Simulation summary

When the In4Rh2IrBa (10-10) surface (space group R-3m) (5.2 Å thick film) is calculated with DFT-HSE06, the electron work function is 3.49 eV. When the Ti4BN2 (023) surface (space group Cmcm) is calculated with DFT-r2SCAN, the electron work function is 3.61 eV. When the Ag2Zr (100) surface (space group I4/mmm) (7.0 Å thick film) is calculated with DFT-HSE06, the electron work function is 3.63 eV. When the IrUSi3 (100) surface (space group I4mm) (6.2 Å thick film) is calculated with DFT-PBEsol, the electron work function is 4.25 eV.